{"compound": "CuSe", "space_group": "P63mc", "method": "DFT-r2SCAN", "main component Vzz of the EFG tensor at Cu [×10²¹ V/m²]": -2.26, "electric field gradient asymmetry η at the copper nucleus": 0.00, "Cu quadrupolar coupling magnitude [MHz]": 12.0, "highest Cu NQR frequency [MHz]": 6.02, "main component Vzz of the EFG tensor at Se [×10²¹ V/m²]": -7.57, "electric field gradient asymmetry η at the selenium nucleus": 0.00}
{"compound": "hexagonal Mg3NiPd2Ga3", "space_group": "P-62m, #189", "method": "DFT-r2SCAN", "main component Vzz of the EFG tensor at Ga [×10²¹ V/m²]": -4.38, "electric field gradient asymmetry η at the gallium nucleus": 0.43, "Ga quadrupolar coupling magnitude [MHz]": 18.1, "highest Ga NQR frequency [MHz]": 9.33}
{"compound": "Sr2CaAu4Ga3", "space_group": "P-4m2", "method": "DFT-r2SCAN", "main component Vzz of the EFG tensor at Sr [×10²¹ V/m²]": 2.29, "electric field gradient asymmetry η at the strontium nucleus": 0.11, "Sr quadrupolar coupling magnitude [MHz]": 16.9, "highest Sr NQR frequency [MHz]": 2.81, "main component Vzz of the EFG tensor at Ca [×10²¹ V/m²]": 2.11, "electric field gradient asymmetry η at the calcium nucleus": 0.00}
{"compound": "triclinic LaBi6O4(PO4)4", "space_group": "P-1, #2", "method": "DFT-r2SCAN", "main component Vzz of the EFG tensor at La [×10²¹ V/m²]": -8.73, "electric field gradient asymmetry η at the lanthanum nucleus": 0.54, "La quadrupolar coupling magnitude [MHz]": 43.5, "highest La NQR frequency [MHz]": 9.03}
{"compound": "AuSnSe", "space_group": "Pnma", "method": "r2SCAN+rVV10", "main component Vzz of the EFG tensor at Sn [×10²¹ V/m²]": -25.9, "electric field gradient asymmetry η at the tin nucleus": 0.72, "main component Vzz of the EFG tensor at Se [×10²¹ V/m²]": -6.52, "electric field gradient asymmetry η at the selenium nucleus": 0.35}
{"compound": "hexagonal Ca3Ag3Au2", "space_group": "P-62m, #189", "method": "DFT-r2SCAN", "main component Vzz of the EFG tensor at Ca [×10²¹ V/m²]": 1.87, "electric field gradient asymmetry η at the calcium nucleus": 0.48, "Ca quadrupolar coupling magnitude [MHz]": 1.84, "highest Ca NQR frequency [MHz]": 0.385, "main component Vzz of the EFG tensor at Ag [×10²¹ V/m²]": 9.65, "electric field gradient asymmetry η at the silver nucleus": 0.76}
{"compound": "tetragonal caesium pertechnetate", "method": "DFT-r2SCAN", "main component Vzz of the EFG tensor at Cs [×10²¹ V/m²]": -4.33, "electric field gradient asymmetry η at the cesium nucleus": 0.00, "Cs quadrupolar coupling magnitude [MHz]": 0.359, "highest Cs NQR frequency [MHz]": 0.077, "main component Vzz of the EFG tensor at Tc [×10²¹ V/m²]": 0.76, "electric field gradient asymmetry η at the technetium nucleus": 0.00}
{"compound": "Sc6ON2", "space_group": "C2/m", "method": "DFT-r2SCAN", "main component Vzz of the EFG tensor at O [×10²¹ V/m²]": -0.42, "electric field gradient asymmetry η at the oxygen nucleus": 0.86, "O quadrupolar coupling magnitude [MHz]": 0.257, "highest O NQR frequency [MHz]": 0.069, "main component Vzz of the EFG tensor at N [×10²¹ V/m²]": 0.54, "electric field gradient asymmetry η at the nitrogen nucleus": 0.46}
{"compound": "Y2MgIn", "space_group": "P4/mmm", "method": "DFT-r2SCAN", "main component Vzz of the EFG tensor at In [×10²¹ V/m²]": -6.57, "electric field gradient asymmetry η at the indium nucleus": 0.00, "In quadrupolar coupling magnitude [MHz]": 123, "highest In NQR frequency [MHz]": 20.4}
{"compound": "orthorhombic SrNi5Si3", "space_group": "Cmcm, #63", "method": "DFT-r2SCAN", "main component Vzz of the EFG tensor at Sr [×10²¹ V/m²]": 1.79, "electric field gradient asymmetry η at the strontium nucleus": 0.45, "Sr quadrupolar coupling magnitude [MHz]": 13.2, "highest Sr NQR frequency [MHz]": 2.17}
{"compound": "orthorhombic Sc12Ni5Al", "space_group": "Immm, #71", "method": "DFT-r2SCAN", "main component Vzz of the EFG tensor at Al [×10²¹ V/m²]": 1.04, "electric field gradient asymmetry η at the aluminum nucleus": 0.41, "Al quadrupolar coupling magnitude [MHz]": 3.70, "highest Al NQR frequency [MHz]": 1.08}
{"compound": "Pt2ZnSi2", "space_group": "C2/m", "method": "DFT-r2SCAN", "main component Vzz of the EFG tensor at Zn [×10²¹ V/m²]": -11.1, "electric field gradient asymmetry η at the zinc nucleus": 0.48, "Zn quadrupolar coupling magnitude [MHz]": 32.9, "highest Zn NQR frequency [MHz]": 9.47, "main component Vzz of the EFG tensor at Si [×10²¹ V/m²]": 2.63}